First-principles data

According to r2SCAN, ReSi<sub>2</sub>Zr [No. 55] has a NN Si–Si separation of 2.36 Å, a shortest Re–Si distance of 2.42 Å and a shortest Zr–Si distance of 2.75 Å.
At the r2SCAN level, Li2Sn5 [P4/mbm] shows a shortest Li–Sn distance of 2.98 Å.
At the r2SCAN level, Ge<sub>2</sub>Sb<sub>2</sub>TaTi [No. 99] shows a NN Ge–Ge separation of 2.63 Å, a shortest Ti–Ge distance of 2.74 Å, a shortest Ta–Ge distance of 2.75 Å, a shortest Ti–Sb distance of 2.85 Å and a shortest Ta–Sb distance of 2.88 Å.
According to r2SCAN, AsP<sub>2</sub>Y<sub>4</sub> [No. 63] has a shortest Y–P distance of 2.72 Å and a shortest Y–As distance of 2.86 Å.
According to r2SCAN, B<sub>15</sub>CaK<sub>7</sub>O<sub>30</sub>Y<sub>2</sub> [No. 155] has a shortest B–O distance of 1.33 Å, a shortest Y–O distance of 2.21 Å, a shortest Ca–O distance of 2.36 Å and a shortest K–O distance of 2.72 Å.
According to r2SCAN, V3Mo2Au [P4/mmm] has a shortest V–Mo distance of 2.60 Å and a shortest V–Au distance of 2.78 Å.
According to r2SCAN, YPd2Al [R-3m] has a shortest Pd–Al distance of 2.61 Å and a shortest Y–Pd distance of 2.91 Å.
At the r2SCAN+rVV10 level, Ag<sub>2</sub>BrCsI<sub>2</sub> [No. 11] shows a shortest Ag–Br distance of 2.74 Å, a shortest Ag–I distance of 2.80 Å and a shortest Cs–Br distance of 3.60 Å.
According to r2SCAN, GaMgPdZn<sub>2</sub> [No. 63] has a shortest Pd–Ga distance of 2.47 Å, a NN Zn–Zn separation of 2.55 Å and a shortest Mg–Pd distance of 2.70 Å.
According to r2SCAN, AlCa<sub>2</sub>Zn<sub>16</sub> [No. 160] has a NN Zn–Zn separation of 2.55 Å, a shortest Zn–Al distance of 2.58 Å and a shortest Ca–Zn distance of 3.09 Å.
At the r2SCAN+rVV10 level, Er5Sb3 [Pnma] shows a shortest Er–Sb distance of 2.95 Å.
According to r2SCAN+rVV10, I<sub>2</sub>Se<sub>2</sub>U [No. 2] has a NN Se–Se separation of 2.33 Å, a shortest U–Se distance of 2.90 Å and a shortest U–I distance of 3.10 Å.